Computed values

tetragonal Bi₂NiO₆ in P4₂/mnm | r²SCAN+U | electron DOS effective mass: 0.58 m0 | effective density of states in the conduction band at 300 K: 1.1e+19 per cm³ | energy offset of the next same-spin conduction band: 1.79 eV | hole effective mass m_p*: 8.2 m0 | density-of-states mass m_d* for holes: 14 m0 | effective density of states in the valence band at 300 K: 1.3e+21 per cm³
tetragonal Ba₂US₆ in P4₂/nmc | r²SCAN+rVV10 | electron DOS effective mass: 5.4 m0 | effective density of states in the conduction band at 300 K: 3.1e+20 per cm³ | energy offset of the next same-spin conduction band: 0.00 eV | separation between E_c↑ and E_c↓: 0.13 eV | hole effective mass m_p*: 2.8 m0 | density-of-states mass m_d* for holes: 2.6 m0
trigonal RbPbTbCl₆ in P-31c | r²SCAN+rVV10 | electron DOS effective mass: 2.8 m0 | effective density of states in the conduction band at 300 K: 1.2e+20 per cm³ | CB1–CB2 separation: 0.00 eV | hole effective mass m_p*: 14 m0 | density-of-states mass m_d* for holes: 19 m0 | effective density of states in the valence band at 300 K: 2.1e+21 per cm³
hexagonal perovskite rubidium nickel chloride | r²SCAN+U | electron DOS effective mass: 15 m0 | effective density of states in the conduction band at 300 K: 1.5e+21 per cm³ | energy offset of the next same-spin conduction band: 0.00 eV | hole effective mass m_p*: 4.5 m0 | density-of-states mass m_d* for holes: 7.2 m0 | effective density of states in the valence band at 300 K: 4.9e+20 per cm³
rhombohedral thallium(III) iodate (Tl(IO₃)₃) in R-3 | r²SCAN+rVV10 | electron DOS effective mass: 1.6 m0 | effective density of states in the conduction band at 300 K: 4.9e+19 per cm³ | CB1–CB2 separation: 0.61 eV | hole effective mass m_p*: 5.2 m0 | density-of-states mass m_d* for holes: 11 m0 | effective density of states in the valence band at 300 K: 8.9e+20 per cm³
monoclinic LiRhP₄O₁₂ in C2/c | r²SCAN | electron DOS effective mass: 2.5 m0 | effective density of states in the conduction band at 300 K: 9.8e+19 per cm³ | CB1–CB2 separation: 0.37 eV | hole effective mass m_p*: 28 m0 | density-of-states mass m_d* for holes: 22 m0 | effective density of states in the valence band at 300 K: 2.5e+21 per cm³
Rb3HoSb2Te6 in C2/m | r²SCAN+rVV10 | electron DOS effective mass: 0.77 m0 | effective density of states in the conduction band at 300 K: 1.7e+19 per cm³ | CB1–CB2 separation: 0.36 eV | hole effective mass m_p*: 0.64 m0 | density-of-states mass m_d* for holes: 3.9 m0 | effective density of states in the valence band at 300 K: 1.9e+20 per cm³
monoclinic TiVO₄ in Pm | r²SCAN+U | electron DOS effective mass: 3.4 m0 | effective density of states in the conduction band at 300 K: 1.6e+20 per cm³ | energy offset of the next same-spin conduction band: 0.00 eV | separation between E_c↑ and E_c↓: 0.41 eV | hole effective mass m_p*: 4.3 m0 | density-of-states mass m_d* for holes: 4.8 m0
orthorhombic silicon (Si) in Cmcm | r²SCAN | electron DOS effective mass: 2.2 m0 | effective density of states in the conduction band at 300 K: 8e+19 per cm³ | CB1–CB2 separation: 0.00 eV | hole effective mass m_p*: 1.1 m0 | density-of-states mass m_d* for holes: 3.2 m0 | effective density of states in the valence band at 300 K: 1.5e+20 per cm³; vs experiment: Si (phase not stated): hole mass 0.16 m_e (smallest effective mass)
tetragonal Ag₅(PO₄)Se in P4/nmm | r²SCAN | electron DOS effective mass: 0.29 m0 | effective density of states in the conduction band at 300 K: 3.9e+18 per cm³ | CB1–CB2 separation: 1.48 eV | hole effective mass m_p*: 0.71 m0 | density-of-states mass m_d* for holes: 1.9 m0 | effective density of states in the valence band at 300 K: 6.4e+19 per cm³
triclinic C₁₂H₁₅NO₄ in P-1 | r²SCAN+rVV10 | electron DOS effective mass: 11 m0 | effective density of states in the conduction band at 300 K: 9.5e+20 per cm³ | CB1–CB2 separation: 0.20 eV | hole effective mass m_p*: 14 m0 | density-of-states mass m_d* for holes: 8.5 m0 | effective density of states in the valence band at 300 K: 6.2e+20 per cm³
C18H15ClN2O2 in P-1 | r²SCAN+rVV10 | electron DOS effective mass: 7.1 m0 | effective density of states in the conduction band at 300 K: 4.7e+20 per cm³ | CB1–CB2 separation: 0.07 eV | hole effective mass m_p*: 6.8 m0 | density-of-states mass m_d* for holes: 8.2 m0 | effective density of states in the valence band at 300 K: 5.9e+20 per cm³
monoclinic C₈H₇IO in Cc | r²SCAN+rVV10 | electron DOS effective mass: 16 m0 | effective density of states in the conduction band at 300 K: 1.6e+21 per cm³ | CB1–CB2 separation: 0.00 eV | hole effective mass m_p*: 4.2 m0 | density-of-states mass m_d* for holes: 4.7 m0 | effective density of states in the valence band at 300 K: 2.6e+20 per cm³
monoclinic Rb₂Na₂CeO₄ in C2/m | r²SCAN | electron DOS effective mass: 23 m0 | effective density of states in the conduction band at 300 K: 2.7e+21 per cm³ | CB1–CB2 separation: 0.07 eV | hole effective mass m_p*: 11 m0 | density-of-states mass m_d* for holes: 15 m0 | effective density of states in the valence band at 300 K: 1.5e+21 per cm³
rhombohedral Li₃PtIn₃O₈ in R-3m | r²SCAN | electron DOS effective mass: 0.58 m0 | effective density of states in the conduction band at 300 K: 1.1e+19 per cm³ | CB1–CB2 separation: 1.09 eV | hole effective mass m_p*: 6.1 m0 | density-of-states mass m_d* for holes: 8.5 m0 | effective density of states in the valence band at 300 K: 6.2e+20 per cm³
monoclinic CsTlHgCl₄ in P2₁/m | r²SCAN+rVV10 | electron DOS effective mass: 2.6 m0 | effective density of states in the conduction band at 300 K: 1e+20 per cm³ | CB1–CB2 separation: 0.22 eV | hole effective mass m_p*: 2.5 m0 | density-of-states mass m_d* for holes: 4.2 m0 | effective density of states in the valence band at 300 K: 2.2e+20 per cm³